r2SCAN shifted to the HSE06 gap predicts that alpha-USrO4 has an onset of direct absorption at 1 per μm of 3.89 eV, a calculated onset above band gap of 0.35 eV, an onset of direct absorption at 10 per μm of 3.90 eV, a direct absorption at 589 nm of 0.00 per μm and an efficiency of an ideal solar cell 0.5 μm thick by direct absorption of 0.1 %.
DFT-r2SCAN gives Nb5Ru6Sn [Immm] a permittivity at 633 nm (ε1) of 11 and a permittivity at 633 nm (ε2) of 34.
DFT-HSE06 predicts that Ta8Hf2Sc5CuO32 [C2, no. 5] has a calculated band gap of 2.8 eV.
DFT-r2SCAN predicts that BaLiKH4 [Cmcm, no. 63] has an energy above hull of 34 meV/atom, a cohesive energy of 2.47 eV/atom and a density of 2.79 g/cm³.